[the study of a defect (r2SCAN+rVV10, against HSE06's band edges, with one trapped carrier's self-interaction removed)] AlMgLi3Te2Se2 [Pnma], As on the Se site (As(Se)): E_form (mid-gap Fermi level, growth conditions favoring the defect) = 0.58 eV